DFT results

At the GGA-PBE level, Co4B3 [C2/c] shows a volume of the conventional unit cell (28 atoms) of 231.9 Å³ and a volume per atom of 8.283 Å³.
At the GGA-PBEsol level, Ti3Si [Pm-3n] shows a unit cell volume (Z = 2) of 120.4 Å³.
At the PBE+D3(BJ) level, HgPbF6 [P4/mmm] shows a unit cell volume of 171.8 Å³ and a number of formula units Z of 1.
According to r2SCAN+rVV10, ZnOsSc2 [Fm-3m] has a cell volume V (Z = 4) of 272.2 Å³ and a volume per atom of 17.01 Å³.
At the r²SCAN level, Co3P [Cmcm] shows a volume of the unit cell (Z = 4) of 179.5 Å³.
At the GGA-PBEsol level, GaNi2Co [P4/mmm] shows a volume of the conventional unit cell of 44.07 Å³ and a number of atoms in the cell of 4.
At the PBE+D3(BJ) level, BiSbSe3 [R3m] shows a unit cell volume (hexagonal axes, 15 atoms) of 407.9 Å³ and a volume per atom of 27.19 Å³.
According to r2SCAN+rVV10, K2Ge2O5 [C2/c] has a unit cell volume (Z = 8) of 1242 Å³.
According to GGA-PBEsol, Mg3HfRh8 [P3m1] has a unit cell volume (12 atoms) of 187.2 Å³.
At the r2SCAN+D4 level, Au2Ti [I4/mmm] shows a cell volume V of 100.3 Å³ and a number of formula units Z of 2.
According to GGA-PBEsol, LuS [P6_3/mmc] has a unit cell volume of 76.63 Å³, a number of formula units Z of 2 and a volume per atom of 19.16 Å³.
At the r²SCAN level, Pb2Cd4SSe5 [P3m1] shows a unit cell volume of 374.3 Å³ and a number of formula units Z of 1.
According to BEEF-vdW, In4Au5AgSb4 [P-1] has a cell volume V (Z = 1) of 366.0 Å³ and a volume per atom of 26.14 Å³.
At the r²SCAN level, Cu2CdGeS4 [I-42m] shows a conventional cell volume (Z = 2) of 316.3 Å³ and a volume per atom of 19.77 Å³.
According to r²SCAN, Ta3SiB4 [P-6m2] has a cell volume V of 86.56 Å³ and a number of formula units Z of 1.
At the r²SCAN level, CuYH2 [P-6m2] shows a cell volume V (4 atoms) of 50.92 Å³.
At the HSE level, Ti5Zr3Bi8O28 [P1] shows a unit cell volume (44 atoms) of 603.2 Å³ and a volume per atom of 13.71 Å³.
According to r²SCAN, GaHgNa2F8 [Cmmm] has a cell volume of 326.6 Å³ and a number of atoms in the cell of 24.
According to LDA, AuPt2Hf [P4/mmm] has a volume of the conventional unit cell of 64.53 Å³ and a number of formula units Z of 1.
According to HSE, Be3Cd2S3Se2 [Imm2] has a volume of the unit cell (Z = 2) of 387.4 Å³ and a volume per atom of 19.37 Å³.
According to r2SCAN+rVV10, HfLuK2O3N [Pmn2_1] has a volume of the conventional unit cell (16 atoms) of 235.2 Å³.
At the MACE-MPA-0+D3(BJ) (machine-learned potential) level, GaAl2InZn2O8 [Cm] shows a volume of the conventional unit cell (28 atoms) of 304.7 Å³ and a volume per atom of 10.88 Å³.
At the r²SCAN level, Al3Ir2 [P-3m1] shows a volume of the conventional unit cell of 77.50 Å³ and a number of formula units Z of 1.
According to vdW-DF3-opt2, K2SCl4I2 [I4/mmm] has a volume of the conventional unit cell (Z = 2) of 528.9 Å³.
At the PET-OMAD-S (machine-learned potential) level, β-NaFeO2-type GaLiS2 shows a unit-cell volume (Z = 4) of 316.1 Å³.
According to r²SCAN, Sc4Y5 [Fmmm] has a cell volume (Z = 4) of 1072 Å³.
At the r²SCAN level, Pb2Si7C [R3m] shows a volume of the unit cell (hexagonal axes) of 643.2 Å³, a number of formula units Z of 3 and a volume per atom of 21.44 Å³.
According to r²SCAN, Sn2CdAg2Pd5 [R-3m] has a cell volume (hexagonal axes) of 505.5 Å³ and a number of atoms in the cell of 30.
At the SevenNet-0 (machine-learned potential) level, Ca5Sb2OTe [P4/mmm] shows a unit cell volume of 249.5 Å³ and a number of formula units Z of 1.
According to PET-OMat-S (machine-learned potential), HgPb2Se3 [P-3m1] has a unit cell volume (Z = 2) of 336.6 Å³.
At the HSE level, 2H-NiBaO3 [P6_3/mmc] shows a cell volume V of 131.8 Å³ and a number of atoms in the cell of 10.
According to r2SCAN0, Ag2SrGeS4 [I222] has a unit cell volume of 360.4 Å³ and a number of atoms in the cell of 16.